First-principles data

When FeIr3 [P4/mmm] is calculated with BLYP, the conventional cell volume (Z = 1) is 58.61 Å³.

We ran PBE on Gd2PtHfO4 [P4/mmm] and found that its conventional cell volume (8 atoms) is 121.5 Å³ and its volume per atom is 15.19 Å³.

When Cs3Li2MgPSeS [P21/m] is calculated with rev-vdW-DF2, the conventional cell volume (18 atoms) is 496.4 Å³.

When PbNbO3 [Pm-3m] is calculated with PET-OMAD-S (machine-learned potential), the conventional cell volume is 66.16 Å³, the number of formula units Z is 1 and the volume per atom is 13.23 Å³.

When BiInO3 [C2/c] is calculated with r2SCAN, the conventional cell volume is 586.0 Å³ and the number of formula units Z is 8.

We ran r2SCAN on HfTi4N4 [C2/m] and found that its conventional cell volume is 198.9 Å³, its number of atoms in the cell is 18 and its volume per atom is 11.05 Å³.

When TiGe3O8 [C2/m] is calculated with PBE, the conventional cell volume is 240.1 Å³ and the number of formula units Z is 2.

When Al2PSb [Pmc21] is calculated with r2SCAN, the conventional cell volume is 197.1 Å³ and the number of formula units Z is 2.

When YMn2O6 [P-31m] is calculated with r2SCAN, the conventional cell volume (9 atoms) is 100.5 Å³.

When Sr4SbAsO [I4mm] is calculated with r²SCAN+rVV10, the conventional cell volume is 404.9 Å³, the number of atoms in the cell is 14 and the volume per atom is 28.92 Å³.

We ran r2SCAN on Mn5Rh6Sb [Immm] and found that its conventional cell volume is 346.6 Å³, its number of formula units Z is 2 and its volume per atom is 14.44 Å³.

When La2ScSi2 [Immm] is calculated with r²SCAN+SOC, the conventional cell volume (Z = 2) is 257.6 Å³.

When CuIn2AsS2 [I-4m2] is calculated with r2SCAN, the conventional cell volume (Z = 2) is 282.6 Å³.

When Ca2MgNP [P4/mmm] is calculated with LDA, the conventional cell volume is 89.35 Å³, the number of atoms in the cell is 5 and the volume per atom is 17.87 Å³.

When LiBO2 [P21/c] is calculated with r2SCAN, the conventional cell volume (16 atoms) is 148.3 Å³ and the volume per atom is 9.270 Å³.

We ran PBE on KBeF3 [P212121] and found that its conventional cell volume (20 atoms) is 314.2 Å³.

When InTaN2F2 [P-4m2] is calculated with SevenNet-0 (machine-learned potential), the conventional cell volume (6 atoms) is 70.07 Å³ and the volume per atom is 11.68 Å³.

When YV2O6 [C2/m] is calculated with r2SCAN, the conventional cell volume is 252.6 Å³ and the number of formula units Z is 2.

When Mn3Si2Te6 [P-31c] is calculated with r²SCAN+rVV10, the conventional cell volume (Z = 2) is 607.2 Å³.

We ran r2SCAN on marcasite-type FeP2 and found that its conventional cell volume (6 atoms) is 75.24 Å³ and its volume per atom is 12.54 Å³.

We ran r2SCAN on Pb [Fm-3m] and found that its conventional cell volume is 123.8 Å³ and its number of atoms in the cell is 4.

When Ca3TlCd2 [P-3m1] is calculated with PBEsol, the conventional cell volume (Z = 1) is 162.2 Å³.

When ordered HgS0.5Se0.5 [P-4m2] is calculated with Stillinger-Weber (force field), the conventional cell volume is 106.3 Å³, the number of atoms in the cell is 4 and the volume per atom is 26.58 Å³.

We ran PBEsol on KSn2 [Fd-3m] and found that its conventional cell volume is 741.5 Å³ and its number of atoms in the cell is 24.